ZrN in Fm-3m, Sn migration by the vacancy mechanism, rock-salt, on Zr's site, paired with a vacancy of Zr by r²SCAN -> 3D migration barrier 3.81 eV, maximum saddle-point energy of jumps in which the solute moves 1.56 eV
In3Ti12Ge in No. 47 by r²SCAN -> calculated E_g 0.00 eV
V2Sb in No. 139 by r²SCAN -> largest on-site spin moment (sphere-integrated) 1.80 μB, stabilization energy of the best altermagnetic state over the best competing magnetic state -95 meV per magnetic atom
F-terminated diamond(111) covered by TaNi2Ga by r2SCAN with HSE06 band edges (remark: this method failed its lab check) -> n-type Schottky barrier 1.13 eV, p-type Schottky barrier 4.17 eV
Zr2ThF12 in No. 12 by r²SCAN -> average Bader volume per Th atom 16.0 Å3, average Bader volume per Zr atom 9.5 Å3, average Bader volume per F atom 13.9 Å3
trigonal SrMg2N2(0001) on cubic CdTe(110) by r2SCAN+rVV10 -> work of separation 0.576 J m⁻², smallest cross-interface atomic separation 2.26 Å, potential step due to the interface dipole -1.55 eV
AlIn4AgSe8 in No. 111, at 300 K by r2SCAN+rVV10 -> frequency at which the normalised accumulated lattice thermal conductivity for 100 nm crystallites reaches 50% 42 cm-1, frequency at which the normalised accumulated lattice thermal conductivity for 100 nm crystallites reaches 90% 69 cm-1
ErPtSn in P-62m, (0001) surface, ending in Er3Pt over Pt2Sn3 by r²SCAN -> workfunction 3.22 eV